First-principles data

Formula  Space group  Case  Method  Remark  Result
SnCdSiO5  C2/c, #15  at p = 4 GPa  MACE-MPA-0 (machine-learned potential)  -  lowest ω_opt(Γ) (< 0 if imaginary) 28.06 cm⁻¹
InPdThLi  F-43m, #216  -  r²SCAN  -  energy separation ΔE to the next valence band 0.00 eV
GaN channel with an a-Tb0.9Ta0.1O1.37N0.15 dielectric  -  -  r2SCAN with hybrid band edges  a learned potential made the glass; 4f levels left out  hole injection barrier 0.089 eV
Ga4Ni4Ba3  I-43m, #217  -  r²SCAN  -  bare conduction-electron plasma energy Ep 2.99 eV; energy of the lowest plasmon mode 11.25 eV; plasmonic figure of merit −ε′/ε″ at 633 nm 0.05; opaque-surface solar absorptance α_sol 43 %; T_vis of a 10 nm film 28 %; interband ε2 averaged over 800–2500 nm 33
GdNO5H2  P21, #4  after r2SCAN+rVV10 structural relaxation  r2SCAN0  -  calculated band gap 6.7 eV
Ag2NaFrPo2  P-3m1, #164  -  r2SCAN+rVV10  -  principal EFG component Vzz at the Ag site 4.05 ×10²¹ V/m²; asymmetry parameter of the electric field gradient at Ag 0.00; principal EFG component Vzz at the Po site -24.8 ×10²¹ V/m²; asymmetry parameter of the electric field gradient at Po 0.00
ErBa2Cl7  P21/c, #14  (102) face, terminated by 2 Cl, with Cl beneath, from the bulk band edges  HSE  4f levels left out  conduction band minimum below the vacuum level 1.9 eV
Pt5Fe3Mn2  P4/mmm, #123  -  GGA-PBEsol  not the ground state  ρ 15.13 g/cm3; average nearest-neighbour interatomic distance 2.660 Å; a-axis length 2.734 Å; c lattice constant 18.40 Å; ⟨d⟩ from the Pt site to its 12 NNs 2.691 Å
monoclinic wolframite-type copper(II) tungstate  P2/c, #13  -  PET-OMat-S (machine-learned potential)  not the ground state  lowest ω_opt(Γ) (< 0 if imaginary) 94.03 cm⁻¹
NbPbS2  P63/mmc, #194  -  r²SCAN  metallic, and in good metals electrons carry most of the heat  Pugh's ductility index (B/G) 2.79; longitudinal elastic wave velocity (vl) 4.04 km s⁻¹; speed of sound (transverse waves) 1.99 km s⁻¹; mean sound speed 2.23 km s⁻¹; Debye temperature (ΘD) 237 K; glass limit of κ_lat 0.57 W/(m K)
amorphous Si2N2O  -  Bi on Si's site, mean over sites  HSE  this method failed its lab check in oxides; a learned potential made the glass; only 1 of 6 sites gave a value  U_eff (q = 0) 0.48 eV
ordered Mg0.25Zn0.75Te  P-43m, #215  -  r2SCAN+rVV10  -  r2SCAN Boltzmann-transport lattice thermal conductivity κl along the best-conducting direction at 300 K 12.28 W/(m K)